Q: What does PBEsol+D3(BJ) give for ordered Hg$_{0.5}$Zn$_{0.5}$SiBi$_2$ (I$\bar{4}$) (remark: doubtful: it includes the strain energy of another functional's geometry)?
A: The ΔH$_f$ is 0.35 eV atom⁻¹.

Task: estimate the DFT (r2SCAN) result for Fe$_2$Ni$_3$Ir (P2$_1$/m).
Answer: ΔH$_f$ -0.11 eV atom⁻¹

Q: What does r2SCAN+rVV10 give for TlAgB$_2$Br$_8$ (R$\bar{3}$)?
A: The ΔH$_f$ is -0.60 eV atom⁻¹.

Q: What does vdW-DF-C09 give for Zr$_4$VC$_3$N$_2$ (R$\bar{3}$m) (remark: doubtful: it includes the strain energy of another functional's geometry)?
A: The ΔH$_f$ is -1.43 eV atom⁻¹.

Q: What does MS-B86bl give for A15 Nb$_3$Ga (Pm$\bar{3}$n)?
A: The ΔH$_f$ is -0.23 eV atom⁻¹.

Q: What does DFT (r2SCAN) give for Nb$_2$VMo$_5$ (I4/mmm)?
A: The ΔH$_f$ is -0.09 eV atom⁻¹.

Q: What does DFT (r2SCAN) give for yttrium tetraboride (YB$_4$) (P4/mbm)?
A: The ΔH$_f$ is -0.66 eV atom⁻¹.
As measured, YB4 (P4/mbm) has a formation enthalpy of -261.7 kJ/mol, or -0.5425 eV/atom (UB4 type, 298 K, reaction calorimetry with Pt).

Q: What does DFT (r2SCAN) give for ordered GeTe$_{0.5}$Se$_{0.5}$ (R$\bar{3}$m)?
A: The ΔH$_f$ is -0.06 eV atom⁻¹.

Task: estimate the DFT (r2SCAN) result for Ge$_3$Si$_{11}$ (R3m).
Answer: ΔH$_f$ 0.01 eV atom⁻¹

Q: What does rVV10 give for CaGa$_2$S$_2$Te$_2$ (C2) (remark: doubtful: it includes the strain energy of another functional's geometry)?
A: The ΔH$_f$ is -0.89 eV atom⁻¹.

Task: estimate the hybrid DFT (HSE06) result for Mg$_4$GeSe$_5$ (I4/m) (remark: doubtful: the cell's symmetry or starting geometry may have kept it from a lower structure).
Answer: ΔH$_f$ -1.14 eV atom⁻¹

Q: What does r2SCAN+rVV10 give for Tl$_3$Bi$_3$TiSe$_8$ (R$\bar{3}$m)?
A: The ΔH$_f$ is -0.62 eV atom⁻¹.